GGA-PBE predicts that the scandium indium nitride Sc5InN6 [C2/m] has a unit cell volume of 282.9 Å³, a number of formula units Z of 2 and a volume per atom of 11.79 Å³.
MACE-MPA-0 (machine-learned potential) gives V [P6_3/mmc] a unit cell volume of 54.15 Å³ and a number of atoms in the cell of 4.
r²SCAN predicts that Sc4ON3 [Pm-3m] has a unit cell volume of 89.76 Å³ and a number of formula units Z of 1.
GGA-PBEsol gives the cadmium tin sulfide CdSnS2 [P-6m2] a unit cell volume (4 atoms) of 103.5 Å³.
PET-OMat-S (machine-learned potential) predicts that the sodium iridium sulfide NaIrS2 [P-3m1] has a unit cell volume (4 atoms) of 73.70 Å³ and a volume per atom of 18.42 Å³.
r2SCAN+rVV10 predicts that ReCs2Br5Cl [I4mm] has a unit cell volume (18 atoms) of 591.3 Å³.
GGA-PBE predicts that Al2Ti4CO [P-3m1] has a unit cell volume (Z = 1) of 108.4 Å³.
PBEsol+D3 predicts that Mg3SSe2 [Immm] has a unit cell volume of 231.0 Å³ and a number of atoms in the cell of 12.
r²SCAN predicts that the nickel thallium selenide Ni3Tl2Se2 [R-3m] has a unit cell volume (hexagonal axes, 21 atoms) of 391.9 Å³ and a volume per atom of 18.66 Å³.
HISS gives the Nb-Pt-Al compound NbPtAl2 [P4/mmm] a unit cell volume (4 atoms) of 61.46 Å³.
HISS predicts that ZnAl2Ga2RuSc3 [Amm2] has a unit cell volume of 314.9 Å³ and a number of formula units Z of 2.
GGA-PBEsol predicts that Al2Ga2NP3 [C2] has a unit cell volume (Z = 2) of 278.9 Å³.
GGA-PBE gives the platinum silicide Pt2Si3 [P6_3/mmc] a unit cell volume (Z = 2) of 162.4 Å³.
r²SCAN predicts that Zr6MnAs2 [P-62m] has a unit cell volume of 178.8 Å³ and a number of atoms in the cell of 9.
GGA-PBEsol predicts that the Ba-Mg-Au-Cd compound BaMg2AuCd [I4mm] has a unit cell volume of 263.4 Å³, a number of atoms in the cell of 10 and a volume per atom of 26.34 Å³.
r²SCAN predicts that CaFe2O5 [C2/c] has a unit cell volume (32 atoms) of 366.7 Å³.
r2SCAN+rVV10 gives the lithium gallium sulfide LiGaS2 [I-42d] a unit cell volume (16 atoms) of 315.5 Å³.
GGA-PBEsol gives the iron nickel boride FeNiB2 [Amm2] a unit cell volume of 62.08 Å³ and a number of atoms in the cell of 8.
PET-OMAD-S (machine-learned potential) predicts that NbAu3Se2Te2 [Cmm2] has a unit cell volume of 461.2 Å³ and a number of atoms in the cell of 16.
HSE gives In4SbPBi2 [I-4] a unit cell volume of 542.4 Å³ and a number of formula units Z of 2.
r²SCAN gives CaAs [Fm-3m] a unit cell volume (Z = 4) of 216.3 Å³ and a volume per atom of 27.04 Å³.
PET-MAD-S 1.6 (machine-learned potential) predicts that HfSiC2 [Cm] has a unit cell volume (Z = 8) of 403.4 Å³.
MS2 gives AlGa2BN4 [P-42m] a unit cell volume of 78.31 Å³ and a number of formula units Z of 1.
r2SCAN+rVV10 predicts that the cesium iridium telluride CsIrTe2 [R3m] has a unit cell volume (hexagonal axes) of 364.7 Å³, a number of atoms in the cell of 12 and a volume per atom of 30.39 Å³.
GGA-PBEsol gives the niobium boride Nb3B4 [Immm] a unit cell volume of 144.1 Å³ and a number of atoms in the cell of 14.
r²SCAN gives YAlSn2 [P4/mmm] a unit cell volume (4 atoms) of 94.68 Å³.
GGA-PBEsol predicts that HgMgGe2P4 [I-4] has a unit cell volume of 351.7 Å³, a number of formula units Z of 2 and a volume per atom of 21.98 Å³.
GGA-PBEsol predicts that RbBSe3 [P2_1/c] has a unit cell volume of 526.3 Å³ and a number of formula units Z of 4.
r2SCAN+SOC gives the Mg-Sc-Hf-Zr compound Mg4Sc6HfZr [I4/mmm] a unit cell volume of 564.6 Å³ and a number of formula units Z of 2.
rVV10 gives rutile MnF2 [P42/mnm] a unit cell volume of 79.74 Å³, a number of formula units Z of 2 and a volume per atom of 13.29 Å³.
r²SCAN predicts that V3W [Cmcm] has a unit cell volume of 222.1 Å³ and a number of atoms in the cell of 16.
r²SCAN gives the Ba-Ir-Sn compound Ba2Ir4Sn5 [Cmcm] a unit cell volume of 1072 Å³, a number of formula units Z of 4 and a volume per atom of 24.37 Å³.